Simulation summary

| compound | space group | theory | remark | result | observed |
|---|---|---|---|---|---|
| Ca4ZnO5 (calcium zinc oxide) | R-3m | r²SCAN, harmonic, at constant volume | - | constant-volume heat capacity at 298 K (r2SCAN, harmonic approximation) 209 J/(mol K) | - |
| PrRu4B4 (praseodymium ruthenium boride) | I4_1/acd | r2SCAN meta-GGA | - | hull distance 49 meV/atom; density of states at the Fermi energy 0.76 per eV per atom; bare electronic specific heat coefficient γ 16.02 mJ/(mol K²); D_calc 9.12 g/cm³ | - |
| LaYRu4P4 (lanthanum yttrium ruthenium phosphide) | P4/mmm | r2SCAN meta-GGA | - | constant-volume heat capacity at 50 K 50 J/(mol K); constant-volume heat capacity at 100 K 121 J/(mol K); constant-volume heat capacity at 200 K 195 J/(mol K); constant-volume heat capacity at 298 K 222 J/(mol K); constant-volume heat capacity at 600 K 242 J/(mol K); constant-volume heat capacity at 1000 K 247 J/(mol K) | - |
| Sr2Ta2O7 (strontium tantalum oxide) | C2/m | r2SCAN meta-GGA | - | vibrational contribution to the entropy at 50 K 28 J/(mol K); vibrational contribution to the entropy at 100 K 82 J/(mol K); vibrational contribution to the entropy at 200 K 183 J/(mol K); vibrational contribution to the entropy at 298 K 262 J/(mol K); vibrational contribution to the entropy at 600 K 428 J/(mol K); vibrational contribution to the entropy at 1000 K 561 J/(mol K) | Sr2Ta2O7 (Cmcm): standard entropy = 245.41 J/(mol K) (298.15 K, heat capacity integration) |
| intermetallic TiAl | P-6m2 | PET-OMAD-S (machine-learned potential) | - | entropy (298.15 K) 56.04 J/(mol K) | TiAl (δ): standard entropy = 52.3 J/(mol K) (298 K) |
| Sc2IrSi3 | Cm | r2SCAN meta-GGA | - | hull distance 80 meV/atom; atomisation energy per atom 5.71 eV per atom; density of states at the Fermi energy 0.53 per eV per atom; bare electronic specific heat coefficient γ 7.50 mJ/(mol K²); D_calc 6.25 g/cm³; spin-orbit-corrected formation energy per atom -0.844 eV per atom | - |
| La3Zn2 | I4/mmm | r2SCAN meta-GGA | - | hull distance 4 meV/atom; atomisation energy per atom 3.22 eV per atom; density of states at the Fermi energy 0.88 per eV per atom; bare electronic specific heat coefficient γ 10.40 mJ/(mol K²); D_calc 6.34 g/cm³ | - |
| intermetallic V3Ru5 | Cmmm | r2SCAN meta-GGA | - | hull distance 71 meV/atom; atomisation energy per atom 5.91 eV per atom; density of states at the Fermi energy 0.64 per eV per atom; bare electronic specific heat coefficient γ 12.08 mJ/(mol K²); D_calc 10.15 g/cm³ | - |
| spinel Co3O4 | - | r²SCAN+U | - | constant-volume heat capacity at 50 K 7.7 J/(mol K); constant-volume heat capacity at 100 K 32.2 J/(mol K); constant-volume heat capacity at 200 K 84.7 J/(mol K); constant-volume heat capacity at 298 K 119.7 J/(mol K); constant-volume heat capacity at 600 K 157.5 J/(mol K); constant-volume heat capacity at 1000 K 168.0 J/(mol K) | heat capacity = 123 J/(mol K) (298 K) |
| CoGa4Al | I4/mcm | r²SCAN+DMFT at 600 K with a fixed double counting | - | relative DMFT spectral weight of the magnetic ions at the poorer gap edge (taken as 0 for no gap or a gap set by a wide band) 0.00 %; electronic heat capacity coefficient by DMFT 6.24 mJ/(mol K²) | - |
| SrCdOS | P63mc | r2SCAN meta-GGA | - | constant-volume heat capacity at 50 K 29.2 J/(mol K); constant-volume heat capacity at 100 K 55.6 J/(mol K); constant-volume heat capacity at 200 K 81.2 J/(mol K); constant-volume heat capacity at 298 K 90.0 J/(mol K); constant-volume heat capacity at 600 K 97.2 J/(mol K); constant-volume heat capacity at 1000 K 98.8 J/(mol K) | - |
| amorphous Al–La–O (28.8 at.% Al, 11.2 at.% La and 60 at.% O) | - | r²SCAN+rVV10 | a learned potential made the glass | vibrational entropy at 300 K 2.04 k_B per atom; zero-point energy 79.7 meV/atom | - |